Task: estimate the r²SCAN shifted to the HSE06 gap result for La2LiO6Os (P21/c).
Answer: calculated absorption threshold measured from the band-gap energy 0.29 eV, direct optical absorption onset E_onset at 10 μm⁻¹ 2.83 eV, α at 589 nm (direct transitions only) 0.00 per μm and η_max of an ideal 0.5 μm thick solar cell (direct transitions only) 7.7 %

Q: What does r²SCAN give for Ge2O6Sb (C2/c)?
A: The Fermi-level density of states is 0.087 per eV per atom.

Task: estimate the HSE06 + SOC result for AuInO2 (R-3m).
Answer: intrinsic carrier concentration at 600 K 1.1e+16 cm⁻³ and intrinsic carrier concentration at 900 K 4.7e+17 cm⁻³

Q: What does HSE06 give for Np3O14Rb2Te2 (P-1)?
A: The largest absolute integrated magnetization in any Np atomic sphere is 0.84 Bohr magnetons.

Q: What does r²SCAN+rVV10 give for ordered In1.5Al0.5Ge0.5Si0.5As2 (Pmn21)?
A: The ρ is 5.04 g/cc, the signed distance to the hull of all other phases (positive above) is 29 meV/atom and the crystal binding energy relative to isolated atoms is 3.59 eV/atom.

Q: What does r²SCAN+rVV10 and r²SCAN give for BaAsS3 (P21/c)?
A: The electron Fröhlich coupling constant is 3.70, the polaron binding energy for electrons is 89 meV, the valence-band Fröhlich constant is 3.13, the binding energy of the hole polaron is 75 meV, the hole-polaron mass m_pol is 4.0 m_0 and the mean polar LO phonon energy is 23 meV.

Task: estimate the r²SCAN result for Cs2TlF6 (Fm-3m).
Answer: spectral position of the reflectivity minimum 430 nm and reflectance at the local minimum of the reflection spectrum 0.0 %

Q: What does r²SCAN give for Ti6Pb2O (P-3m1)?
A: The shortest Ti–O bond length is 2.10 Å and the shortest Ti–Pb bond length is 2.98 Å.

Task: estimate the r²SCAN result for La2Rh4Si3Ti (P-4m2).
Answer: Ti NQCC (absolute value) 19.6 MHz and highest nuclear quadrupole resonance frequency of titanium 4.20 MHz

Task: estimate the r²SCAN result for TiW3N4 (P-6m2).
Answer: formation enthalpy -0.7 eV/atom

Q: What does HSE06 give for Cu3O4Sr (Pm-3n) (temperature: 300)?
A: The four-phonon scattering fraction for heat-carrying phonons at 300 K (BTE, HSE06) is 3.0 % and the phonon mean-free-path at a normalised accumulated thermal conductivity of 0.5 at 300 K (Peierls–Boltzmann equation, HSE06) is 37.7 nm.

Q: What does r²SCAN+rVV10 give for cubic MgSe(100)/cubic PbSe(100)?
A: The work of separation is 0.382 J m⁻², the minimum interfacial distance is 2.97 Å and the interface dipole is -0.0729 eV.

Q: What does GGA-PBEsol give for a (021)-oriented Au2Se3Si surface (Cc) (remark: perhaps lowered by a distortion)?
A: The E_surf is 0.3 J m⁻².

Q: What does r²SCAN-L give for Al3CoIr2 (P4/mmm)?
A: The D(E) averaged from about 0.2 eV below to about 0.2 eV above E_F is 0.197 states/eV per atom, the spin polarisation in the vicinity of the Fermi level is 40.22 % and the highest spin magnetic moment among all atomic sites is 0.574 Bohr magnetons.

Q: What does r²SCAN give for MgNiIrGa (F-43m) (remark: metallic, and in good metals electrons carry most of the heat)?
A: The bulk-to-shear modulus ratio is 3.10, the longitudinal speed of sound is 4.75 km/s, the transverse sound velocity is 2.26 km/s, the Debye-averaged speed of sound is 2.54 km/s, the θ_Debye is 318 K and the κ_ph,min is 0.91 W/(m K).

Q: What does r²SCAN shifted to the HSE06 gap give for MgTiN2 (R-3m)?
A: The calculated absorption threshold measured from the band-gap energy is 1.27 eV, the direct optical absorption onset E_onset at 10 μm⁻¹ is 2.78 eV, the α at 589 nm (direct transitions only) is 0.00 per μm and the η_max of an ideal 0.5 μm thick solar cell (direct transitions only) is 4.7 %.

Q: What does HSE06 give for As2O8VYb (C2/m)?
A: The calculated E_gap is 2.0 eV.

Task: estimate the r²SCAN result for ordered Ta0.5Nb0.5Ni3 (P-6m2).
Answer: net spin moment 0.0 Bohr magnetons per atom

Task: estimate the r²SCAN shifted to the HSE06 gap result for AsAuSi (R3m).
Answer: calculated absorption threshold measured from the band-gap energy 0.63 eV, direct optical absorption onset E_onset at 10 μm⁻¹ 2.29 eV, α at 589 nm (direct transitions only) 6.4 per μm and η_max of an ideal 0.5 μm thick solar cell (direct transitions only) 14.2 %

Task: estimate the r²SCAN + SOC result for holes in BaMg(CO3)2 (barium magnesium carbonate) (R-3c).
Answer: Seebeck coefficient at 900 K and a carrier concentration of 1e+18 cm⁻³ 775 μV K⁻¹, Seebeck coefficient at 900 K and a carrier concentration of 1e+19 cm⁻³ 576 μV K⁻¹, Seebeck coefficient at 900 K and a carrier concentration of 1e+20 cm⁻³ 379 μV K⁻¹ and Seebeck coefficient at 900 K and a carrier concentration of 1e+21 cm⁻³ 191 μV K⁻¹

Task: estimate the r²SCAN result for Ca3(SO4)3·2H2O (C2).
Answer: calculated E_gap 6.7 eV

Task: estimate the PBE0 result for the (V_Hf–Sn_Hf) defect complex in monoclinic hafnium oxide (P21/c) (remark: the host may rearrange around Sn_Hf–v_Hf(0); the host may rearrange around Sn_Hf–v_Hf(-1); Sn_Hf–v_Hf can rearrange into a lower defect).
Answer: ε(−/0) − E_v 1.54 eV

Q: What does r²SCAN+rVV10 give for GeRb2Se4Zn (I-42m) (at 300 K)?
A: The third-order force as a percentage of the second-order force for classical thermal displacements is 21, the 4ph percentage of the scattering rate of heat-carrying modes is 11 and the percentage contribution of tunneling to thermal conductivity is 6.

Q: What does rVV10 give for tetragonal Br5CsPb2?
A: The stiffness matrix element C33 is 22.2 GPa, the stiffness matrix element C44 is 10.8 GPa and the stiffness matrix element C66 is 17.1 GPa.

Task: estimate the r²SCAN+rVV10 with HSE06 band edges result for N_S in 1T-zirconium disulfide (P-3m1).
Answer: ε(−/0) − E_v 0.02 eV and E_c − ε(−/0) 1.65 eV

Task: estimate the HSE06 result for C10H10AuClN2S2 (C2/c).
Answer: calculated smallest direct gap 3.21 eV, calculated energy gap including spin-orbit interaction 3.06 eV and calculated E_g^dir (with SOC) 3.18 eV

Q: What does r²SCAN + SOC give for Ba2SnTe3 (C2/c)?
A: The S (undoped, 900 K) is -934 μV K⁻¹.

Q: What does r²SCAN+DMFT at 600 K with a fixed double counting, paramagnetic give for CaNiGa2 (Cmcm)?
A: The band gap of the paramagnetic state from DMFT is 0.0 eV, the mass renormalisation factor within DMFT is 1.09, the largest single-axis instantaneous local moment from dynamical mean-field theory is 0.95 Bohr magnetons and the DMFT long-time local moment along one axis in the paramagnetic state, maximum over sites is 0.03 Bohr magnetons.

Q: What does r²SCAN+rVV10 give for HfO2(210) (Pca21)/trigonal MgBe2N2(0001)?
A: The work of separation is 1.38 J m⁻², the minimum interfacial distance is 1.56 Å and the interface dipole is 0.259 eV.

Q: What does r²SCAN+rVV10 give for Hg3NpSe2Cl6 (C2/m)?
A: The effective density of states in the valence band at 300 K is 1.5e+20 cm⁻³, the energy separation to the next valence band of the same spin is 0.01 eV and the energy spacing ΔE between the α- and β-spin valence-band tops is 0.55 eV.

Task: estimate the r²SCAN+rVV10 result for Nb3S2 (I4/mmm).
Answer: mean atomic volume 17 Å³/atom

Task: estimate the r²SCAN result for CoCrMnSi (F-43m).
Answer: log-log slope of magnetic moment versus volume 1.57 and bulk modulus under hydrostatic loading 145 GPa